orthorhombic scandium silver carbide Sc3AgC in Imma, No. 74 by DFT-r2SCAN -> unscreened plasma energy of free electrons 2.21 eV, least unscreened plasma energy over polarisations 1.77 eV, lowest plasmon 13.14 eV, sunlight absorbed by an opaque piece 55 %, daylight through a 10 nm film 26 %, width of hyperbolic range 0.00 eV
rhombohedral Ru3Ir2Co2 intermetallic in R-3m, No. 166 by DFT-r2SCAN -> net magnetic moment 0.6 μB per atom
tetragonal Hf2Ni9Cu intermetallic in P4/mmm, No. 123 by DFT-r2SCAN -> mean Bader charge (Hf) 1.59 e, mean Bader charge (Ni) -0.36 e, mean Bader charge (Cu) 0.02 e
tetragonal titanium ruthenium germanide TiRu2Ge in P4/mmm, No. 123 by DFT (LDA) -> volume 13 Å³ per atom
Na2Y2O(BO3)2 in P21/c by DFT-r2SCAN -> isochoric specific heat at 298 K 0.638 J/(g K)
LaCu2Zn in P63/mmc by DFT-r2SCAN -> unscreened plasma energy of free electrons 4.83 eV, least unscreened plasma energy over polarisations 3.10 eV, lowest plasmon 11.92 eV, plasmonic quality −ε1/ε2 at 633 nm 0.81, sunlight absorbed by an opaque piece 36 %, daylight through a 10 nm film 33 %
triclinic C13H12Br2N4OPb in P-1, No. 2 by r2SCAN+rVV10 -> bulk modulus 18 GPa
monoclinic lead indium iodide PbIn2I8 in C2/m, No. 12 by r2SCAN+rVV10 -> energy above hull 28 meV/atom, cohesive energy 2.44 eV/atom, density 4.97 g/cm³, formation energy with spin-orbit coupling -0.587 eV/atom
hexagonal boron nitride in P63/mmc, No. 194 by r2SCAN+rVV10 shifted to the HSE06 gap -> refractive index at 589 nm (across c) 2.05, refractive index at 589 nm (along c) 1.62 [experiment: refractive index 2.1 (hexagonal (h-BN), in the basal plane), refractive index 1.66 (hexagonal, along c, nominally at 540-590 nm)]
cubic YScRhZn intermetallic in F-43m, No. 216 by DFT-r2SCAN -> absorption of a small sphere in water (400 to 700 nm) 21 μm²/μm³, absorption of a small sphere in water (700 to 1350 nm) 10 μm²/μm³
tetragonal Bi2OS2 in P4/nmm, No. 129, [001], [100] shear strain component = +6.75% by rVV10 -> lowest optical phonon at the zone centre (negative if imaginary) 22.03 cm⁻¹
tetragonal CuGa3As2Se2 in P-4m2, No. 115, electrons in the conduction band by r2SCAN + spin-orbit coupling (remark: The undoped crystal's own electrons and holes change the coefficient by 10 μV/K or more up to 10¹⁸ per cm³ at 600 K and up to 10¹⁹ at 900 K, and the second set's often at heavier doping and lower temperature too. Those values hang on the gap, and on giving electrons and holes the same relaxation time. r2SCAN usually makes a gap too narrow. HSE06 gives these bands a gap of 0.91 eV) -> highest power factor over relaxation time (with a coefficient of at least 100 microvolt per K, 300 K) 0.81 ×10¹⁰ W/(m K² s), highest power factor over relaxation time (with a coefficient of at least 100 microvolt per K, 600 K) 3.5 ×10¹⁰ W/(m K² s)
triclinic barium ytterbium tungsten oxide Ba2YbWO6 in P-1, No. 2 by r2SCAN+U -> site moments (Yb) 0.58 μB, site moments (W) -0.29 μB
cubic calcium scandium oxide in Fd-3m, No. 227, N_O center by DFT-HSE06 -> transition level above valence band (+3/+2) 0.20 eV, transition level below conduction band (+3/+2) 5.37 eV, transition level above valence band (+2/0) 1.48 eV, transition level below conduction band (+2/0) 4.09 eV, transition level above valence band (0/-1) 2.24 eV, transition level below conduction band (0/-1) 3.33 eV
Y7Pd3 in P63mc by DFT-r2SCAN -> resistivity times mean free path along worst axis 42.0 ×10⁻¹⁶ Ω m², spin polarisation of current 21 %
monoclinic strontium aluminum arsenide Sr3Al2As4 in C2/c, No. 15, Tm_Sr center, 4e (0, 0.1, 0.25) by DFT-HSE06 (remark: 4f levels left out) -> transition level above valence band (+1/0) 1.74 eV, transition level below conduction band (+1/0) 0.04 eV